First-principles data

Compound & Symmetry & Theory & Remark & Result \\
\hline
Bi3Sr6IBr2 & C2/m, #12 & HSE06 hybrid DFT & - & unit-cell volume 947.2 Å³; number of formula units Z 2 \\
TiNa2TeO6 & R3, #146 & r2SCAN meta-GGA & - & unit-cell volume (hexagonal axes) 369.5 Å³; number of atoms in the cell 30; volume per atom 12.32 Å³ \\
Ag2CuZr & I4/mmm, #139 & HSE06 hybrid DFT & - & unit-cell volume (Z = 2) 139.0 Å³ \\
InCs2Br5 & P4/mmm, #123 & vdW-DF3-opt2 & - & unit-cell volume 316.7 Å³; number of formula units Z 1; volume per atom 39.59 Å³ \\
Bi2Pb3Te6 & R-3m, #166 & DFT-LDA & - & unit-cell volume (hexagonal axes, Z = 3) 1083 Å³; volume per atom 32.81 Å³ \\
SnSc2Te4 & Cmmm, #65 & DFT (PBEsol) & - & unit-cell volume 397.8 Å³; number of formula units Z 2 \\
Na2Y2S2TeSe & Amm2, #38 & r²SCAN-L & - & unit-cell volume 396.9 Å³; number of formula units Z 2 \\
Ge (germanium) & P21/m, #11 & Tersoff (force field) & - & unit-cell volume (10 atoms) 237.0 Å³ \\
Al3Pt2V & P212121, #19 & r2SCAN meta-GGA & - & unit-cell volume 357.4 Å³; number of atoms in the cell 24; volume per atom 14.89 Å³ \\
AlNi2 & Cmc21, #36 & HISS & - & unit-cell volume 138.1 Å³; number of formula units Z 4 \\
FeMn2Se4 & Fd-3m, #227 & r2SCAN meta-GGA & - & unit-cell volume 1190 Å³; number of formula units Z 8 \\
NbTi3 & Pmmn, #59 & r2SCAN meta-GGA & - & unit-cell volume (8 atoms) 139.4 Å³ \\
Ir3CaB & Pm-3m, #221 & r2SCAN meta-GGA & - & unit-cell volume (5 atoms) 73.02 Å³ \\
Cu5Si3 & P21/m, #11 & r2SCAN meta-GGA & - & unit-cell volume 1040 Å³; number of atoms in the cell 80 \\
Zn2Ag & P63/mmc, #194 & DFT (PBEsol) & - & unit-cell volume (Z = 4) 176.2 Å³; volume per atom 14.69 Å³ \\
Na6CTe & P-6m2, #187 & DFT (PBEsol) & - & unit-cell volume (8 atoms) 200.1 Å³ \\
Pd2Yb & Fd-3m, #227 & DFT (PBEsol) & doubtful: two programs disagree under PBEsol & unit-cell volume (24 atoms) 435.2 Å³ \\
NbSiC2 & Pmc21, #26 & PET-MAD-S 1.6 (machine-learned potential) & - & unit-cell volume 94.36 Å³; number of formula units Z 2 \\
Tb2Os2Ge2B & C2/m & DFT (PBEsol) & - & unit-cell volume (14 atoms) 246.5 Å³ \\
ZnRbAs & P4/nmm, #129 & N12 & - & unit-cell volume (6 atoms) 157.8 Å³ \\
alpha-titanium & - & rev-vdW-DF2 & - & unit-cell volume 34.09 Å³; number of atoms in the cell 2 \\
NiPdGe & P4/nmm, #129 & DFT (PBEsol) & - & unit-cell volume (Z = 2) 79.73 Å³ \\
ordered Ga0.2Al0.8As & Cm, #8 & PET-OMat-S (machine-learned potential) & - & unit-cell volume (20 atoms) 472.0 Å³ \\
MoNbN & P4/nmm, #129 & DFT (PBEsol) & - & unit-cell volume 73.06 Å³; number of atoms in the cell 6; volume per atom 12.18 Å³ \\